Simulation summary

| Crystal | Space group | Method | Remark | Result |
|---|---|---|---|---|
| 2H-tantalum disulphide | P6₃/mmc | r2SCAN+rVV10 | - | unit cell volume 118.2 Å³; number of formula units Z 2; volume per atom 19.70 Å³ |
| Mg₃CdHg₂Se₂Te₄ | P1 | DFT (PBEsol) | doubtful: it relaxed to a cell whose proportions differ from the given one's by over 8% | unit cell volume 377.4 Å³; number of atoms in the cell 12 |
| Sr₂RuSnO₆ | P4/mmm | DFT (PBEsol) | - | volume of the conventional unit cell 126.7 Å³; number of atoms in the cell 10; volume per atom 12.67 Å³ |
| Au₂Pt | Immm | DFT (r2SCAN) | - | volume of the unit cell 100.2 Å³; number of formula units Z 2 |
| In₃AlP₂Sb₂ | Pm | DFT (PBEsol) | - | unit-cell volume 227.1 Å³; number of atoms in the cell 8 |
| Ti₄Cr₂In₅ | P2/m | DFT (r2SCAN) | - | conventional cell volume (11 atoms) 209.0 Å³ |
| LiNiIn₄ | I4/mcm | r2SCAN+rVV10 | - | unit cell volume 471.4 Å³; number of formula units Z 4 |
| W3VSe8 | P3m1 | PBE+D3(BJ) | - | unit cell volume (12 atoms) 237.4 Å³ |
| MgW₂CoP₄ | P3m1 | r2SCAN+rVV10 | - | unit cell volume (Z = 1) 116.2 Å³ |
| Cs₂Se₃ | Cmc2₁ | DFT (PBE) | - | cell volume (Z = 4) 814.2 Å³ |
| LiAgS | Cmme | hybrid DFT (HSE06) | - | volume of the conventional unit cell (Z = 4) 231.9 Å³; volume per atom 19.32 Å³ |
| Cd2Si2PSbAs2 | C2 | DFT (PBEsol) | - | unit cell volume 388.6 Å³; number of atoms in the cell 16 |
| Mg₂Y₂Au₂AgZn | P-4m2 | hybrid DFT (HSE06) | - | unit-cell volume (8 atoms) 165.2 Å³ |
| Ti5W3In2 | P4/mmm | DFT (r2SCAN) | - | volume of the unit cell 687.6 Å³; number of formula units Z 4 |
| FeSi2 | P4/mmm | DFT (PBE) | - | unit cell volume (3 atoms) 37.90 Å³ |
| NiO | P4/nmm | rev-vdW-DF2 | - | cell volume V 41.46 Å³; number of formula units Z 2 |
| MgCdTe2 | Amm2 | r2SCAN-L | - | cell volume V 557.4 Å³; number of formula units Z 4 |
| CaCdF4 | P4/mmm | DFT (PBEsol) | - | unit cell volume 79.37 Å³; number of atoms in the cell 6 |
| FrPaAs₂ | R-3m | r2SCAN+rVV10 | - | cell volume V (hexagonal axes) 402.2 Å³; number of formula units Z 3 |
| HgW₂Se₂S₂ | P6₃/mmc | DFT (r2SCAN) | - | unit cell volume 300.7 Å³; number of atoms in the cell 14 |
| GaB₃N₂As₂ | Pmm2 | rev-vdW-DF2 | - | unit cell volume (Z = 1) 111.2 Å³ |
| MoWTiHf₂N₅ | Imm2 | DFT (PBEsol) | - | volume of the unit cell 208.6 Å³; number of atoms in the cell 20 |
| Mn₄Fe₂AlPb | I4/mmm | hybrid DFT (HSE06) | doubtful | unit cell volume 267.4 Å³; number of atoms in the cell 16; volume per atom 16.71 Å³ |
| digallium trisulfide | R-3c | CAM-B3LYP | - | unit cell volume (hexagonal axes) 548.2 Å³; number of atoms in the cell 30 |
| CsCdTlCl₆ | P312 | DFT (r2SCAN) | - | volume of the conventional unit cell 314.5 Å³; number of atoms in the cell 9 |
| C₈H₈Cl₃N₃O₄S₂ | P-1 | r2SCAN+rVV10 | - | cell volume V 660.8 Å³; number of atoms in the cell 56 |
| Cs2Cu2HfSe4 | C222 | PET-OMat-S (machine-learned potential) | - | cell volume 528.4 Å³; number of formula units Z 2; volume per atom 29.36 Å³ |
| LaMgAg₄Zn₂ | R-3m | DFT (r2SCAN) | - | unit cell volume (hexagonal axes) 475.9 Å³; number of atoms in the cell 24; volume per atom 19.83 Å³ |
| Pd₂PtZn₂O₈ | C2/m | DFT (r2SCAN) | - | cell volume V 297.1 Å³; number of formula units Z 2 |
| Ba₂SnSb₂ | Cmc2₁ | r2SCAN+rVV10 | - | volume of the unit cell 758.6 Å³; number of formula units Z 4 |
| Cs3InCl6 | R-3 | BLYP | - | volume of the conventional unit cell (hexagonal axes) 1243 Å³; number of atoms in the cell 30; volume per atom 41.45 Å³ |
| CdHg2ZnS4 | Cm | PET-OMat-S (machine-learned potential) | - | unit cell volume (16 atoms) 398.7 Å³ |